Task: estimate the DFT (PBEsol) result for hexagonal V₂MoZrN₄ (P-6m2) (remark: without LO-TO splitting).
Answer: ω_max(Γ) 608 cm⁻¹

Q: What does r2SCAN meta-GGA give for cubic SnWO₄ (P2₁3)?
A: The high-frequency dielectric constant ε∞ is 4.01, the ionic part of the relative permittivity is 10.7, the refr. index is 2.00, the n_max − n_min is 0.000, the sub-bandgap reflectance is 0.112 and the electronic part of the polarisability (αel) is 11.9 Å³ per formula unit.